Computed values

Calculations on Sc3Ti5Ni8 [Pm-3m] with DFT-r2SCAN yield a unit-cell volume (16 atoms) of 227.4 Å³. Calculations on SrCa2LaRh [P4/mmm] with DFT-r2SCAN yield a unit cell volume (5 atoms) of 185.5 Å³ and a volume per atom of 37.09 Å³. Calculations on Cd2ZnBeTe4 [I-4] with DFT-r2SCAN yield a cell volume V (Z = 2) of 478.2 Å³ and a volume per atom of 29.89 Å³. With DFT-r2SCAN, we obtain for Y3Zr3TaN8 [R-3m] a unit-cell volume (hexagonal axes) of 608.4 Å³ and a number of formula units Z of 3.